Ca₅CuIn₄ [P4/mmm] by DFT (r2SCAN) -> resistivity × MFP, worst axis 16.3 ×10⁻¹⁶ Ω m²
Cu₃TaTe₄ (copper tantalum telluride) [P4̄3m] by DFT (r2SCAN) -> Kurtz–Perry effective second-harmonic generation coefficient dKP 22.9 pm/V, d_max for E(2ω) ∥ E(ω) 31.3 pm/V, RI 2.974, Miller's delta 0.047 pm/V
Pb₂LaCl₂F₅ [I4/mmm] by r2SCAN+rVV10 -> ΔEf -3.0 eV atom⁻¹
TiAl(101)/HfO₂(210) (polar orthorhombic hafnia structure) stack by r2SCAN+rVV10 (remark: this method failed a lab check: a work of adhesion's change between two substrates) -> ideal work of separation (W_sep) 1.96 J m⁻², work of adhesion (limited to the metal's work of cohesion) 1.96 J m⁻², wetting angle θ 92.4 degrees
ordered AlP₀.₅As₀.₅ [I4̄2d] by PET-OMat-S+D3(BJ) (machine-learned potential) -> lowest ω_opt(Γ) (< 0 if imaginary) 102.0 1/cm
β-Ga2O3 [C2/m], Be on Ga's site next to a vacancy of Ga by hybrid DFT (HSE06) (remark: Be_Ga–v_Ga(0) can rearrange into a lower defect; Be_Ga–v_Ga can rearrange into a lower defect) -> total magnetization for charge state q = 0 0 μB
BaV₁₃O₁₈ [P1] by r2SCAN+U shifted to the HSE06 gap -> long-wavelength limit of the optical refractive index n∞ 2.74, electronic contribution to the dielectric constant 7.49, refractive index at 589 nm 2.25, optical birefringence (λ → ∞) 0.763, birefringence Δn at 589 nm 1.412, direct absorption onset at α = 1 μm⁻¹ 1.38 eV
Ca₂BiPtO₆ [P2₁/c], (111) facet, O termination above 3 O, O and Ca by DFT (r2SCAN) -> outward displacement of the outermost O atoms relative to the slab centre -0.44 Å
Li₆Pt₂O₇ [P1̄] by r2SCAN shifted to the HSE06 gap -> direct absorption onset at α = 1 μm⁻¹ 3.09 eV, calculated E_onset − Eg 0.13 eV, direct absorption onset at α = 10 μm⁻¹ 3.27 eV, absorption coefficient at 589 nm from direct transitions 0.00 per μm, theoretical maximum power conversion efficiency of a 0.5 μm thick solar cell from direct absorption 3.4 %
HfS (hafnium monosulfide) [I4₁md] by BEEF-vdW (remark: doubtful: the gap is so narrow that the bands may be crossed or inverted) -> calculated bandgap 0.1 eV
FeSn2(CN)6 [P-3], electrons by HSE06 + SOC -> largest ratio of power factor to scattering time at room temperature 14 ×10¹⁰ W/(m K² s), largest ratio of power factor to scattering time at 600 K 28 ×10¹⁰ W/(m K² s), largest ratio of power factor to scattering time at 900 K 38 ×10¹⁰ W/(m K² s)
Na2CdIrCl8 [P2/m] by r2SCAN+rVV10 -> CBM effective mass 40.00 m_e